Simulation summary

Boltzmann equation in r²SCAN, with Sr's mass set to 40.1 predicts that CaSrP2 in P-62m, No. 189 (temperature: 300, grain: 20, mass of: Sr, mass: 40.1) has an orientation-averaged phonon thermal conductivity at 300 K from the Boltzmann transport equation using r²SCAN and a modified mass for one element of 4.35 W/mK, a maximum directional κL at 300 K from the r2SCAN phonon Boltzmann transport equation with one element's mass modified of 4.40 W/mK, a lattice thermal conductivity along the least conductive direction at 300 K (BTE, r2SCAN, one element's atomic mass modified) of 4.25 W/mK, a κL,max/κL,min at 300 K (r²SCAN, BTE, mass of one element modified) of 1.03, a mean phonon thermal conductivity of the isotopically pure crystal at 300 K from the Boltzmann transport equation in r2SCAN, with the mass of one element altered of 4.38 W/mK and a mean relative phonon linewidth at 300 K (BTE, r2SCAN, one element's mass changed) of 1.60 %.
Boltzmann equation in r²SCAN, with Li's mass set to 23 gives beta-GaLiO2 (temperature: 300, mass of: Li, mass: 23.0) an orientation-averaged phonon thermal conductivity at 300 K from the Boltzmann transport equation using r²SCAN and a modified mass for one element of 16.35 W/mK, a maximum directional κL at 300 K from the r2SCAN phonon Boltzmann transport equation with one element's mass modified of 17.84 W/mK, a lattice thermal conductivity along the least conductive direction at 300 K (BTE, r2SCAN, one element's atomic mass modified) of 14.94 W/mK, a κL,max/κL,min at 300 K (r²SCAN, BTE, mass of one element modified) of 1.19, a mean phonon thermal conductivity of the isotopically pure crystal at 300 K from the Boltzmann transport equation in r2SCAN, with the mass of one element altered of 17.02 W/mK and a mean relative phonon linewidth at 300 K (BTE, r2SCAN, one element's mass changed) of 1.07 %.
Boltzmann equation in r²SCAN, with Lu's mass set to 88.9 gives LuScO3 in P63cm (temperature: 300, mass of: Lu, mass: 88.9) an orientation-averaged phonon thermal conductivity at 300 K from the Boltzmann transport equation using r²SCAN and a modified mass for one element of 9.61 W/mK, a maximum directional κL at 300 K from the r2SCAN phonon Boltzmann transport equation with one element's mass modified of 9.93 W/mK, a lattice thermal conductivity along the least conductive direction at 300 K (BTE, r2SCAN, one element's atomic mass modified) of 8.97 W/mK, a κL,max/κL,min at 300 K (r²SCAN, BTE, mass of one element modified) of 1.11, a mean phonon thermal conductivity of the isotopically pure crystal at 300 K from the Boltzmann transport equation in r2SCAN, with the mass of one element altered of 9.66 W/mK and a mean relative phonon linewidth at 300 K (BTE, r2SCAN, one element's mass changed) of 1.98 %.
Boltzmann equation in r²SCAN, with Be's mass set to 65.4 gives BeZnO2 in Pna21, No. 33 (temperature: 300, mass of: Be, mass: 65.4) an orientation-averaged phonon thermal conductivity at 300 K from the Boltzmann transport equation using r²SCAN and a modified mass for one element of 25.39 W/mK, a maximum directional κL at 300 K from the r2SCAN phonon Boltzmann transport equation with one element's mass modified of 27.60 W/mK, a lattice thermal conductivity along the least conductive direction at 300 K (BTE, r2SCAN, one element's atomic mass modified) of 22.15 W/mK, a κL,max/κL,min at 300 K (r²SCAN, BTE, mass of one element modified) of 1.25, a mean phonon thermal conductivity of the isotopically pure crystal at 300 K from the Boltzmann transport equation in r2SCAN, with the mass of one element altered of 26.26 W/mK and a mean relative phonon linewidth at 300 K (BTE, r2SCAN, one element's mass changed) of 1.20 %.
Boltzmann equation in r²SCAN, with Sb's mass set to 180.9 gives BaSb2O6 in P-31m, No. 162 (temperature: 300, mass of: Sb, mass: 180.9) an orientation-averaged phonon thermal conductivity at 300 K from the Boltzmann transport equation using r²SCAN and a modified mass for one element of 7.64 W/mK, a maximum directional κL at 300 K from the r2SCAN phonon Boltzmann transport equation with one element's mass modified of 9.46 W/mK, a lattice thermal conductivity along the least conductive direction at 300 K (BTE, r2SCAN, one element's atomic mass modified) of 4.00 W/mK, a κL,max/κL,min at 300 K (r²SCAN, BTE, mass of one element modified) of 2.36, a mean phonon thermal conductivity of the isotopically pure crystal at 300 K from the Boltzmann transport equation in r2SCAN, with the mass of one element altered of 7.70 W/mK and a mean relative phonon linewidth at 300 K (BTE, r2SCAN, one element's mass changed) of 0.88 %.